Simulation summary

1. Ca4AsBr5 [C2/m]: r²SCAN+rVV10 formation energy relative to the convex hull 2 meV atom⁻¹, crystal binding energy relative to isolated atoms 4.05 eV atom⁻¹, crystallographic density D_x 3.45 g/cc